First-principles data

## Y2O2BrI (space group P4mm)
DFT (LDA) results
atomic volume: 20.6 Å³ per atom